According to r2SCAN+rVV10 with HSE06 band edges, Cu(111) [Fm-3m] deposited on LaNbO4(010) [C2/c] (remark: this method failed a lab check: a barrier's change between two metals on one substrate) has a Schottky barrier Φn of 0.989 eV and a Schottky barrier Φp of 4.27 eV.

At the DFT-r2SCAN level, tetragonal V2Ni6Cu [#136] shows an electronic density of states at the Fermi level N(EF) of 0.88 per eV per atom.

According to DFT-r2SCAN, La2NiGe2 [C2/m] has a shortest Ni–Ge bond length of 2.45 angstrom, a shortest La–Ni bond length of 2.98 angstrom and a shortest La–Ge bond length of 3.02 angstrom.

According to r2SCAN+rVV10, tetragonal Ba5PtSe4 [#139] (at 600 kelvin) has a phonon thermal conductivity along the a axis of 2.2 W/mK, a b-axis lattice thermal conductivity of 2.2 W/mK and a κL,c of 1.1 W/mK.

At the r2SCAN+rVV10 and r2SCAN level, Mg3ZnSe4 [P-43m] (remark: signs depend on the cell's orientation) shows an e14 of 0.21 C/m2.

According to r2SCAN with HSE06 band edges, a praseodymium dopant on a lithium site (PrLi) in half-Heusler LiAlGe (remark: further charges may be stable) has a number of unpaired non-4f electrons (q = +2) of 0.00, a number of unpaired non-4f electrons (q = +1) of 1 and a number of unpaired non-4f electrons (q = 0) of 0.00.

According to r2SCAN+U, monoclinic Ca2MnAl2Si3O13 [#11] has a theoretical Eg^dir of 0.35 eV.

According to PBEsol+DMFT, orthorhombic Zr2Ni2Si [#71] has a maximum dynamically screened moment of a d shell in the paramagnetic state of 0.035 μB, a maximum equal-time d-shell moment of 1.025 μB and a quasi-particle mass in units of the bare band mass of 1.070.

At the DFT-r2SCAN level, Rb2Nb3Cl9 [C2/m] shows a r2SCAN Eg w/o SOC of 1.19 eV.

According to DFT-r2SCAN, cubic ScMgPtAu [#216] has a mean atomic volume of 17.5 Å3/atom.

At the DFT-r2SCAN level, rhombohedral Ba2Pt6ZnB [#166] shows an ε1 at 633 nm of 2.5 and an imaginary permittivity ε″ at 633 nm of 19.

According to r2SCAN+rVV10, rhombohedral Ba3LuYS6 [#167] has a hull distance of 0.0 meV atom⁻¹, an E_coh of 5.59 eV per atom and a crystallographic density Dx of 4.86 g/cm³.

According to r2SCAN with HSE06 band edges, Sn on Sb's site in MgSb2O4 [P42/mbc] (in the growth that favours it most) (remark: further charges may be stable) has a defect formation energy E^f for a mid-gap Fermi level of 1.28 eV.

At the r2SCAN+U level, triclinic YCoB2O6 [#2] shows a mean atomic volume of 9.4 Å3/atom.

At the PET-MAD-S 1.6 (machine-learned potential) level, orthorhombic CaZn4Se4Te [#44] shows a lowest q = 0 optical phonon frequency ν_opt (minus sign if imaginary) of 26.45 cm^-1.

According to DFT-r2SCAN, rhombohedral MgZr2Te3 [#166] has a bulk modulus B0 of 76 GPa.